Computed values

PBE run on tetragonal iridium gallium boride Ir₆Ga₂B [I4/m] finished: calculated density = 17.24 g/cm3, crystal binding energy relative to isolated atoms = 6.35 eV per atom, DOS at EF = 0.61 per eV per atom
r2SCAN run on tetragonal calcium titanium nitride CaTiN₂ [P4/nmm] finished: calculated density = 3.58 g/cm3, energy relative to competing phases = -91 meV per atom, crystal binding energy relative to isolated atoms = 5.72 eV per atom
r2SCAN run on tetragonal Lu₂Au₂Sn intermetallic [P4₂/mnm] finished: calculated density = 13.01 g/cm3, energy relative to competing phases = 38 meV per atom, crystal binding energy relative to isolated atoms = 4.62 eV per atom, DOS at EF = 0.26 per eV per atom
r2SCAN+rVV10 run on RbNaO [P4/nmm] finished: calculated density = 3.96 g/cm3, energy relative to competing phases = -17 meV per atom, crystal binding energy relative to isolated atoms = 2.88 eV per atom
PBEsol run on tetragonal GaLaOSi [P4/nmm] finished: calculated density = 5.63 g/cm3, DOS at EF = 0.13 per eV per atom
r2SCAN+rVV10 run on orthorhombic strontium manganese oxide SrMnO₂ [Cmcm] finished: calculated density = 5.03 g/cm3, energy relative to competing phases = 87 meV per atom, crystal binding energy relative to isolated atoms = 5.24 eV per atom, DOS at EF = 0.14 per eV per atom
r2SCAN run on rhombohedral CKN [R3m] finished: calculated density = 1.87 g/cm3, energy relative to competing phases = 150 meV per atom, crystal binding energy relative to isolated atoms = 4.77 eV per atom; vs experiment: CKN (cubic, Fm-3m): density 1.553 g/cm³ (single crystal, 298 K)
r2SCAN run on orthorhombic BCNbV [Cmcm] finished: calculated density = 6.74 g/cm3, energy relative to competing phases = 28 meV per atom, crystal binding energy relative to isolated atoms = 6.98 eV per atom, DOS at EF = 0.45 per eV per atom
r2SCAN run on tetragonal lithium actinium silicide Li₂AcSi₂ [I4/mmm] finished: calculated density = 4.62 g/cm3, energy relative to competing phases = 21 meV per atom, crystal binding energy relative to isolated atoms = 3.70 eV per atom, DOS at EF = 0.31 per eV per atom
r2SCAN+U run on triple perovskite Ba₃CoO₉Ta₂ finished: calculated density = 7.87 g/cm3, energy relative to competing phases = -62 meV per atom
r2SCAN run on orthorhombic cesium vanadium fluoride CsV₂F₆ [Imma] finished: calculated density = 4.03 g/cm3, energy relative to competing phases = -44 meV per atom, crystal binding energy relative to isolated atoms = 4.96 eV per atom, DOS at EF = 0.21 per eV per atom
r2SCAN run on tetragonal lead fluoride PbF₂ [P4/nmm] finished: calculated density = 8.69 g/cm3, energy relative to competing phases = 27 meV per atom, crystal binding energy relative to isolated atoms = 4.03 eV per atom; vs experiment: PbF2 (phase not stated): density 8.45 g/cm³, cohesive energy 3.51 eV per atom (heats of formation)
r2SCAN run on PbTiO3 [Fd-3m] finished: calculated density = 7.48 g/cm3, energy relative to competing phases = 209 meV per atom, crystal binding energy relative to isolated atoms = 5.54 eV per atom, DOS at EF = 0.41 per eV per atom; vs experiment: PbTiO3 (tetragonal, P4mm): density 7.94 g/cm³ (calculated from crystal structure)
r2SCAN+rVV10 run on NaHCl2 [C2/m] finished: calculated density = 1.85 g/cm3, energy relative to competing phases = 36 meV per atom, crystal binding energy relative to isolated atoms = 2.88 eV per atom
r2SCAN run on NaLaS2 [I41/amd] finished: calculated density = 3.67 g/cm3, energy relative to competing phases = -59 meV per atom, crystal binding energy relative to isolated atoms = 4.86 eV per atom
r2SCAN+rVV10 run on triclinic barium silver sulfide BaAg₄S₃ [P1̄] finished: calculated density = 6.08 g/cm3, crystal binding energy relative to isolated atoms = 3.69 eV per atom